r2SCAN predicts that Ca8CuAu2 in Cm, no. 8 has a Cu 3d orbital occupancy per atom of 9.9, a centroid of the occupied Cu 3d PDOS (EF = 0) of -2.83 eV, an Au 5d orbital occupancy per atom of 9.8 and a centroid of the occupied Au 5d PDOS (EF = 0) of -4.88 eV.